Compound & Space group & System & Method & Remark & Result \\
\hline
Ir0.25Ni0.75Ge & Pnma & random alloy & DFT (r2SCAN) & - & volume 13.9 Å³ per atom \\
amorphous Ta$_{65}$Ir$_{21}$Si$_{14}$ & - & - & DFT (r2SCAN) & a learned potential made the glass; not converged & Seebeck coefficient at 300 K 1.8 μV K⁻¹ \\
CaAg$_{10}$Ga$_2$ & Fmmm & - & DFT (r2SCAN) & - & Im ε$_{inter}$ at ħω = 3 eV 4.5; Im ε$_{inter}$ at ħω = 5 eV 3.9 \\
Sc$_8$MnAl$_2$ & Immm & - & DFT (r2SCAN) & - & Drude plasma energy ħΩ_p 2.10 eV; Fermi-surface rms average of v$_F$ 2.26 ×10⁵ m/s; ρλ 27.1 ×10⁻¹⁶ Ω m²; min. plasma freq. 1.52 eV; plasma frequency along the direction where it is highest 2.41 eV; resistivity × MFP along the best axis 19.1 ×10⁻¹⁶ Ω m² \\
MgCdTe2 & Pmn21 & - & r2SCAN and r2SCAN+rVV10 & signs depend on the cell's orientation & r$_{33}$ -4.06 pm/V; r$_{13}$ 1.97 pm/V; r$_{51}$ 1.86 pm/V; r$_{23}$ 1.69 pm/V; r$_{42}$ 1.62 pm/V \\
LiDySe$_2$ & R$\bar{3}$m & - & DFT (r2SCAN) & - & heat of formation -1.96 eV atom⁻¹ \\
monoclinic Ga$_2$O$_3$ & - & aluminum incorporated on the gallium sublattice next to a missing gallium atom & PBE0 & Al_Ga–v_Ga can rearrange into a lower defect & (0/−) level relative to the valence band maximum 1.65 eV \\
Ti$_4$CrIn$_3$ & P4/mmm & - & DFT (r2SCAN) & - & average imaginary part of the interband relative permittivity (800–2500 nm) 29 \\
orthorhombic CuS & Cmcm & - & r2SCAN with spin–orbit coupling & The undoped crystal's own electrons and holes change the coefficient by 10 μV/K or more up to 10²¹ per cm³ at 300 K, up to 10²¹ at 600 K and up to 10²¹ at 900 K, and the second set's often at heavier doping and lower temperature too. Those values hang on the overlap, and on giving electrons and holes the same relaxation time. r2SCAN can close a real gap. HSE06 gives these bands no gap & intrinsic S$_{cc}$(600 K) 17 μV K⁻¹; intrinsic S$_{cc}$(900 K) 29 μV K⁻¹ \\
Sc(SeH)Se & Pmn21 & - & r2SCAN+rVV10 & - & main component V$_{zz}$ of the EFG tensor at Sc 1.20 ×10²¹ V/m²; quadrupole asymmetry parameter for scandium 0.23; magnitude of e²qQ/h at the Sc site 6.38 MHz; maximum scandium nuclear quadrupole resonance (NQR) frequency 1.36 MHz; main component V$_{zz}$ of the EFG tensor at H 1.70 ×10²¹ V/m²; quadrupole asymmetry parameter for hydrogen 0.00 \\
MgGeAs2 & I-42d & at 2 GPa & WC & - & hole eff. mass (directional harmonic avg.) 0.136 mₑ \\
AgIn$_3$As$_2$S$_2$ & P$\bar{4}$m2 & at 600 K & r2SCAN+rVV10 & - & intragrain lattice thermal conductivity along a for a grain size of 100 nm 0.88 W/m-K; single-grain lattice thermal conductivity κ$_l$ (b axis, 100 nm grain) 0.88 W/m-K; c-axis lattice thermal conductivity of a single 100 nm grain 0.28 W/m-K \\
KNb$_4$O$_5$F & P4/mmm & - & DFT (r2SCAN) & metallic, and in good metals electrons carry most of the heat & K/μ 1.67; longitudinal wave velocity 7.05 km/s; transverse speed of sound 4.07 km/s; average speed of sound 4.51 km/s; Debye characteristic temperature 569 K; lower limit of lattice thermal conductivity 1.5 W/m-K \\
Ca3Sm2PuN6 & C2/m, No. 12 & - & DFT (r2SCAN) & - & non-4f contribution to the total magnetic moment 2 μB per formula unit; magnetic polarization J with 4f moments omitted 0.13 T \\
HfTi2Pd4As4 & Pm & - & DFT (r2SCAN) & - & electronic DOS at the Fermi energy 0.14 per eV per atom \\
amorphous 54.3SnO$_2$·37ZnO·8.7Al$_2$O$_3$ & - & - & r2SCAN+rVV10 & a learned potential made the glass & isochoric specific heat capacity from harmonic phonons at 500 K 0.514 kJ/(kg K); isochoric specific heat capacity from harmonic phonons at 600 K 0.532 kJ/(kg K) \\
amorphous 46.8In$_2$O$_3$·38.7ZnO·14.5Ga$_2$O$_3$ & - & - & r2SCAN+rVV10 & a learned potential made the glass & density ρ 6.341 g/cm^3; elastic modulus (E) 104.406 GPa; mean coordination of the cations 5.048; mean bond length 2.075 Å; formation energy E$_f$ -1.774 eV atom⁻¹ \\
V6Mo5Rh & Immm & - & DFT (r2SCAN) & - & density ρ 8.70 g/cm^3; E$_{hull}$ (compound itself excluded from the hull) -4 meV per atom; cohesive energy 5.35 eV atom⁻¹; N(E$_F$) 0.54 per eV per atom \\
microcline (KAlSi$_3$O$_8$) & - & - & DFT (r2SCAN) & - & magnitude of e²qQ/h at the Al site 2.77 MHz; maximum aluminum nuclear quadrupole resonance (NQR) frequency 0.814 MHz \\
CuInSeS & Cc & interstitial hydrogen atom & hybrid DFT (HSE06) & - & (+/0) level relative to the valence band maximum 1.00 eV; (+/0) level's depth below the conduction band minimum 0.00 eV \\
La$_4$PSeS$_2$ & P2/m & - & r2SCAN+rVV10 & - & electronic DOS at the Fermi energy 0.45 per eV per atom \\
Al$_8$P$_4$As$_3$Sb & P3m1 & -1.5% uniaxial strain along [11-20] & SevenNet-0 (machine-learned potential) & - & volume 22.6 Å³ per atom \\
AgGaP$_2$Se$_6$ & P$\bar{3}$1c & nanosheet, 1 layer & r2SCAN+D3(BJ) & - & E$_{vac}$ − E$_{CBM}$ 4.31 eV \\
AgHg(SO$_4$)$_2$ & C2/m & - & DFT (r2SCAN) & - & mean Bader charge on silver atoms 1.16 e; mean Bader charge on mercury atoms 1.31 e; mean Bader charge on sulfur atoms 4.04 e; mean Bader charge on oxygen atoms -1.32 e \\
Nb$_4$FeP & I422 & (312) surface plane & DFT (r2SCAN) & - & γ$_{surf}$ 2.51 J/m2 \\
PrMgPt & P-62m & - & DFT (r2SCAN) & - & per-atom electron population of the occupied Pr(5d) states 2.4; DOS-weighted average of E − E$_F$ over occupied Pr 5d states -2.39 eV; per-atom electron population of the occupied Pt(5d) states 9.2; DOS-weighted average of E − E$_F$ over occupied Pt 5d states -3.42 eV \\
MgBe$_4$SSe$_4$ & R3m & - & DD-r2SCANH & - & calculated band gap 3.52 eV \\
Ca6Pt2Ag & Immm & - & DFT (r2SCAN) & - & Drude plasma energy ħΩ_p 2.79 eV; Fermi-surface rms average of v$_F$ 4.02 ×10⁵ m/s; ρλ 26.7 ×10⁻¹⁶ Ω m²; min. plasma freq. 2.68 eV; plasma frequency along the direction where it is highest 2.96 eV; resistivity × MFP along the best axis 24.3 ×10⁻¹⁶ Ω m² \\
Li$_5$Sn$_2$ & R$\bar{3}$m & - & DFT (r2SCAN) & - & rms thermal displacement of Li atoms parallel to c at 298 K 0.160 Å; square root of the mean-square displacement (MSD) of Li along an axis normal to c at 298 K 0.151 Å; rms thermal displacement of Sn atoms parallel to c at 298 K 0.101 Å; square root of the mean-square displacement (MSD) of Sn along an axis normal to c at 298 K 0.120 Å \\
AgAu2Zn & Cmmm & - & DFT (r2SCAN) & - & Drude plasma energy ħΩ_p 7.94 eV; Fermi-surface rms average of v$_F$ 12.3 ×10⁵ m/s; ρλ 9.92 ×10⁻¹⁶ Ω m²; min. plasma freq. 7.33 eV; plasma frequency along the direction where it is highest 8.28 eV; resistivity × MFP along the best axis 9.40 ×10⁻¹⁶ Ω m² \\
Sr$_2$SnTe$_4$ & Ama2 & - & hybrid DFT (HSE06) & - & calculated direct band gap 1.58 eV; calculated E$_g$^SOC 1.34 eV; calculated min. direct gap (incl. SOC) 1.51 eV \\
Li$_2$(SH)(SeH) & Pmc2$_1$ & - & hybrid DFT (HSE06) & - & calculated direct band gap 4.14 eV; calculated E$_g$^SOC 4.12 eV \\